Calculated properties

## In3SbS2 (Pmn21)
r2SCAN+rVV10 results
S_vib at 50 K: 48.6 J/(mol K)
S_vib at 100 K: 114.6 J/(mol K)
S_vib at 200 K: 204.0 J/(mol K)
S_vib at 298 K: 261.0 J/(mol K)
S_vib at 600 K: 363.6 J/(mol K)
S_vib at 1000 K: 439.8 J/(mol K)

## Ti2Nb6Ru (C2/m, monoclinic)
r2SCAN results
hull distance: 70 meV/atom
cohesive energy of the solid: 6.15 eV/atom
density of states at the Fermi energy: 1.12 per eV per atom
bare Sommerfeld coefficient: 23.76 mJ/(mol K²)
ρ: 8.11 g/cc

## BiGaO4 (Cmmm, orthorhombic)
r2SCAN results
hull distance: 80 meV/atom
cohesive energy of the solid: 4.10 eV/atom
density of states at the Fermi energy: 0.008 per eV per atom
bare Sommerfeld coefficient: 0.114 mJ/(mol K²)
ρ: 8.07 g/cc
formation energy with SOC: -1.271 eV/atom

## Y2Cu2Se (R-3m, rhombohedral)
r2SCAN results
hull distance: 18 meV/atom
cohesive energy of the solid: 4.66 eV/atom
density of states at the Fermi energy: 0.56 per eV per atom
bare Sommerfeld coefficient: 6.55 mJ/(mol K²)
ρ: 6.04 g/cc

## Mg5Rh2AgIn2 (P4/mbm, tetragonal)
r2SCAN results
hull distance: 81 meV/atom
cohesive energy of the solid: 3.01 eV/atom
density of states at the Fermi energy: 0.32 per eV per atom
bare Sommerfeld coefficient: 7.4 mJ/(mol K²)
ρ: 5.86 g/cc

## chalcopyrite-ordered InGaAs2
r2SCAN+rVV10 results
equilibrium volume at room temperature: 25.30 Å³/atom
density at room temperature: 5.49 g/cc
B_static: 67 GPa
bulk modulus B at 0 K: 66 GPa
bulk modulus B at room temperature: 65 GPa
constant-pressure heat capacity at room temperature: 94.4 J/(mol K)

## ZrV2Ga4 (I4/mmm, tetragonal)
PBEsol+DMFT results
γ: 5.460 mJ/(mol K²)

## TiV2CrC4 (R3m, rhombohedral)
PBEsol+DMFT results
γ: 11.592 mJ/(mol K²)

## Ta3Co (P4/mmm)
PBEsol+DMFT results
γ: 10.176 mJ/(mol K²)

## V13Mn3 (Amm2, orthorhombic)
r2SCAN results
hull distance: 30 meV/atom
cohesive energy of the solid: 4.45 eV/atom
density of states at the Fermi energy: 0.93 per eV per atom
bare Sommerfeld coefficient: 35.0 mJ/(mol K²)
ρ: 6.63 g/cc

## YbIr3B2 (P6/mmm, hexagonal)
r2SCAN results
hull distance: 0.0 meV/atom
cohesive energy of the solid: 6.66 eV/atom
density of states at the Fermi energy: 0.76 per eV per atom
bare Sommerfeld coefficient: 10.74 mJ/(mol K²)
ρ: 16.13 g/cc
formation energy with SOC: -0.686 eV/atom

## CuRuCo4Ni4 (P2/m, monoclinic)
PBEsol+DMFT results
γ: 128.3 mJ/(mol K²)

## TaNi2Cu (I4/mmm, tetragonal)
r2SCAN results
hull distance: 55 meV/atom
cohesive energy of the solid: 5.48 eV/atom
density of states at the Fermi energy: 0.58 per eV per atom
bare Sommerfeld coefficient: 5.44 mJ/(mol K²)
ρ: 12.17 g/cc
formation energy with SOC: -0.193 eV/atom

## Gd2NbO5 (C2/m, monoclinic)
PET-OMat, harmonic, on a structure that the potential relaxed and DFT didn't results
upper edge divided by lower edge of the lowest-frequency gap in the phonon spectrum computed with a machine-learning force field (1 without a gap): 1.03
E_ZP (ML potential): 56.7 meV/atom
vibrational entropy at 298 K from a machine-learning potential: 177.6 J/(mol K)

## Sr2Pd3CuGa4 (P-4m2, tetragonal)
r2SCAN results
hull distance: 32 meV/atom
cohesive energy of the solid: 3.75 eV/atom
density of states at the Fermi energy: 0.47 per eV per atom
bare Sommerfeld coefficient: 11.1 mJ/(mol K²)
ρ: 7.04 g/cc

## ThNi2Al3 (P6/mmm, hexagonal)
r2SCAN results
hull distance: 0.0 meV/atom
cohesive energy of the solid: 5.00 eV/atom
density of states at the Fermi energy: 0.41 per eV per atom
bare Sommerfeld coefficient: 5.82 mJ/(mol K²)
ρ: 7.27 g/cc
formation energy with SOC: -0.673 eV/atom
experiment: Sommerfeld coefficient 8.46 mJ/(mol K²) (Haucke compound, polycrystal, under 2% second phase, low-temperature calorimetry)

## Y2Ir4AlGe3 (P-4m2)
r2SCAN results
hull distance: 64 meV/atom
cohesive energy of the solid: 6.09 eV/atom
density of states at the Fermi energy: 0.60 per eV per atom
bare Sommerfeld coefficient: 14.2 mJ/(mol K²)
ρ: 11.19 g/cc
formation energy with SOC: -0.883 eV/atom

## Sc2MgIn (Fm-3m, cubic)
r2SCAN results
hull distance: 5 meV/atom
cohesive energy of the solid: 3.40 eV/atom
density of states at the Fermi energy: 0.72 per eV per atom
bare Sommerfeld coefficient: 6.84 mJ/(mol K²)
ρ: 4.25 g/cc

## RuIr3Co, (001) surface slab, thickness: approx. 10 Å, indexing: ordered cell
PBEsol+DMFT results
γ: 23.500 mJ/(mol K²)

## Ti2O3 (Immm, orthorhombic)
PBEsol+DMFT results
γ: 8.225 mJ/(mol K²)

## MgNiSi2O6 (C2/c, monoclinic)
r2SCAN+U results
Cv (T = 50 K): 10 J/(mol K)
Cv (T = 100 K): 49 J/(mol K)
Cv (T = 200 K): 119 J/(mol K)
Cv (T = 298 K): 162 J/(mol K)
Cv (T = 600 K): 218 J/(mol K)
Cv (T = 1000 K): 237 J/(mol K)

## monoclinic TiO (C2/m)
r2SCAN+U results
S_vib at 50 K: 0.8 J/(mol K)
S_vib at 100 K: 5.2 J/(mol K)
S_vib at 200 K: 20.0 J/(mol K)
S_vib at 298 K: 34.0 J/(mol K)
S_vib at 600 K: 64.4 J/(mol K)
S_vib at 1000 K: 88.8 J/(mol K)
experiment: standard entropy 34.7 J/(mol K) (monoclinic, 298 K)

## Ta6Zn7 (R-3m, rhombohedral)
r2SCAN results
hull distance: 0.0 meV/atom
cohesive energy of the solid: 4.62 eV/atom
density of states at the Fermi energy: 0.33 per eV per atom
bare Sommerfeld coefficient: 10.0 mJ/(mol K²)
ρ: 12.92 g/cc
formation energy with SOC: -0.154 eV/atom

## SrCu4Ag8 (I4/mmm, tetragonal)
r2SCAN results
hull distance: 51 meV/atom
cohesive energy of the solid: 3.13 eV/atom
density of states at the Fermi energy: 0.29 per eV per atom
bare Sommerfeld coefficient: 9.0 mJ/(mol K²)
ρ: 9.05 g/cc

## Zn11InGa (C2/m)
r2SCAN results
hull distance: 91 meV/atom
cohesive energy of the solid: 1.56 eV/atom
density of states at the Fermi energy: 0.27 per eV per atom
bare Sommerfeld coefficient: 8.2 mJ/(mol K²)
ρ: 7.11 g/cc

## Sr3In2Ge (Cmcm, orthorhombic)
r2SCAN results
hull distance: 18 meV/atom
cohesive energy of the solid: 2.96 eV/atom
density of states at the Fermi energy: 0.41 per eV per atom
bare Sommerfeld coefficient: 5.76 mJ/(mol K²)
ρ: 4.64 g/cc

## Y4Co3Ga16 (P4/mmm, tetragonal)
r2SCAN results
hull distance: 0.0 meV/atom
cohesive energy of the solid: 3.82 eV/atom
density of states at the Fermi energy: 0.16 per eV per atom
bare Sommerfeld coefficient: 9.0 mJ/(mol K²)
ρ: 6.95 g/cc

## Ti5VGa6 (Immm, orthorhombic)
r2SCAN results
hull distance: 7 meV/atom
cohesive energy of the solid: 4.25 eV/atom
density of states at the Fermi energy: 0.47 per eV per atom
bare Sommerfeld coefficient: 13.2 mJ/(mol K²)
ρ: 6.44 g/cc

## Al2CTe (I-42d, tetragonal)
PBEsol results
lowest zone-center optical phonon frequency (negative if imaginary): 107.0 cm-1
α_V/3 (300 K): 4.686 ppm/°C
Grüneisen parameter at room temperature: 0.746
isobaric heat capacity at room temperature: 79.44 J/(mol K)
entropy at 298.15 K: 91.88 J/(mol K)

## SrRhRuO6 (P312, trigonal)
r2SCAN results
Cv (T = 50 K): 30.6 J/(mol K)
Cv (T = 100 K): 71.1 J/(mol K)
Cv (T = 200 K): 135.0 J/(mol K)
Cv (T = 298 K): 171.9 J/(mol K)
Cv (T = 600 K): 208.8 J/(mol K)
Cv (T = 1000 K): 218.7 J/(mol K)

## Sr8RhSi2O14 (C2, monoclinic)
r2SCAN results
S_vib at 50 K: 52 J/(mol K)
S_vib at 100 K: 178 J/(mol K)
S_vib at 200 K: 408 J/(mol K)
S_vib at 298 K: 590 J/(mol K)
S_vib at 600 K: 968 J/(mol K)
S_vib at 1000 K: 1272 J/(mol K)

## Fe3Co2Pt4 (C2/m, monoclinic)
r2SCAN results
hull distance: 40 meV/atom
cohesive energy of the solid: 5.39 eV/atom
density of states at the Fermi energy: 0.47 per eV per atom
bare Sommerfeld coefficient: 10.08 mJ/(mol K²)
ρ: 14.57 g/cc
formation energy with SOC: -0.244 eV/atom